r2SCAN run on orthorhombic LiSCN in Pnma, (100) facet, outermost layer S, subsurface C, from the bulk band edges finished: surface electron affinity = 2.12 eV
HSE06 run on cubic Na3SbO3 in I-43m, (100) facet, outermost layer Na, subsurface 2 Na, from the bulk band edges finished: surface electron affinity = 0.58 eV
HSE06 run on hexagonal Sc2O2S in P6_3/mmc, (0001) facet, outermost layer O, subsurface Sc, from the bulk band edges finished: surface electron affinity = 2.72 eV
HSE06 run on monoclinic ScYSrTe4 in P2/m, (111) facet, outermost layer Te, subsurface SrYScTe2, from the bulk band edges finished: surface electron affinity = 3.90 eV
HSE06 run on orthorhombic Nb2CoO6 in Pbcn, (100) facet, outermost layer a half-occupied layer of Co, subsurface O, from the bulk band edges finished: surface electron affinity = 2.19 eV
r2SCAN+rVV10 run on orthorhombic TeF4 in P2_12_12_1, (103) facet, outermost layer a half-occupied layer of F, subsurface F (out of TeF3), a half-occupied layer of Te2F2, TeF2 (out of TeF3), 2 F, 2 F, a half-occupied layer of F and 2 F, from the bulk band edges finished: surface electron affinity = 3.57 eV
r2SCAN run on rhombohedral CuSiAsS in R3m, (11-20) facet, outermost layer CuSiAsS, subsurface CuSiAsS, from the bulk band edges finished: surface electron affinity = 4.31 eV
r2SCAN run on monoclinic AlGa3N4 in Cm, (10-1) facet, outermost layer GaAlN2, subsurface Ga2N2, from the bulk band edges finished: surface electron affinity = 3.11 eV
HSE06 run on monoclinic Co2TiSe3 in P2_1/m, 2D sheet, 2 layers (remark: doubtful) finished: surface electron affinity = 4.59 eV
HSE06 run on tetragonal AlGaCu2Se4 in I-42m, (103) facet, outermost layer a half-occupied layer of Cu, subsurface Se and Al, from the bulk band edges finished: surface electron affinity = 4.22 eV
HSE06 run on rhombohedral PtBa4O6 in R-3c, (10-11) facet, outermost layer O, subsurface 2 Ba, from the bulk band edges finished: surface electron affinity = -0.25 eV
HSE06 run on orthorhombic Al2BaO4 in P2_12_12_1, (101) facet, outermost layer Ba4O4, subsurface O, from the bulk band edges finished: surface electron affinity = 0.09 eV
HSE06 run on MnF4 in I41/a, (110) surface, ending in half a plane of F over half a plane of F, F and F, from the bulk band edges finished: surface electron affinity = 8.56 eV
r2SCAN run on tetragonal RhAsO4 in I4_1md, (101) facet, outermost layer a half-occupied layer of As, subsurface O, from the bulk band edges finished: surface electron affinity = 6.15 eV
r2SCAN run on orthorhombic CuLaCaSe2S in Cmcm, (001) facet, outermost layer a half-occupied layer of CaCuS, subsurface Se, from the bulk band edges finished: surface electron affinity = 3.95 eV
r2SCAN+rVV10 run on AgZn2AlTe4 in I-42m, (110) surface, ending in AgAlTe2 over Te, from the bulk band edges finished: surface electron affinity = 3.71 eV
r2SCAN run on cubic ThCs2I6 in Fm-3m, (111) facet, 13.7 Å film finished: surface electron affinity = 2.62 eV
HSE06 run on BaMo3O10 in P21/c, (100) surface, ending in 2 O over O, from the bulk band edges finished: surface electron affinity = 4.61 eV
HSE06 run on orthorhombic Ga2BN3 in Imm2, (100) facet, 7.4 Å film finished: surface electron affinity = 3.09 eV
HISS run on rhombohedral Zn3CdTe4 in R3m, (11-20) facet, 4.4 Å film finished: surface electron affinity = 2.81 eV
WC run on monoclinic WHfS4 in P2_1, (100) facet, 11.3 Å film finished: surface electron affinity = 4.86 eV
HSE06 run on monoclinic Ba5Bi2O11 in C2, (001) facet, outermost layer a half-occupied layer of O, subsurface Ba, O and 2 O, from the bulk band edges finished: surface electron affinity = 1.32 eV
HSEsol run on tetragonal Ag2MgSiS4 in I-42m, (100) facet, 8.2 Å film finished: surface electron affinity = 4.70 eV
r2SCAN run on monoclinic Al3InN4 in Cm, (10-1) facet, outermost layer N, subsurface 2 Al, N and InAlN2, from the bulk band edges finished: surface electron affinity = 3.49 eV
r2SCAN+rVV10 run on HgZn2Se3 in Cc, (101) surface, ending in Se over HgZn2Se, from the bulk band edges finished: surface electron affinity = 4.83 eV
r2SCAN run on tetragonal Bi2Ni2ZrMg in I-42d, (101) facet, outermost layer Ni, subsurface MgBi, from the bulk band edges finished: surface electron affinity = 3.62 eV
r2SCAN+rVV10 run on Cd8Te7Se in F-43m, (210) surface, ending in Cd (out of 3 Cd) over Cd, from the bulk band edges finished: surface electron affinity = 4.65 eV
HSE06 run on Gd3ONSe2 in C2/m, (20-1) surface, ending in O over Gd, from the bulk band edges finished: surface electron affinity = 2.66 eV
PBEsol run on TiHf2S6, neutral sulfur on the hafnium site in a sheet, 36-atom cell (remark: doubtful) finished: electron affinity = 5.33 eV
HSE06 run on tetragonal Mn2BaP2 in I4/mmm, (001) facet, outermost layer a half-occupied layer of Ba, subsurface P, from the bulk band edges (remark: The ionisation energy lies outside the usual range, so it may be wrong) finished: surface electron affinity = 0.41 eV
HSE06 run on alpha-KHF2 in I4/mcm, (100) surface, ending in half a plane of KH over F, from the bulk band edges finished: surface electron affinity = -0.45 eV
HSE06 run on HgCd2SeS2 in Cmc21, (100) surface, ending in CdS over CdS, from the bulk band edges finished: surface electron affinity = 5.02 eV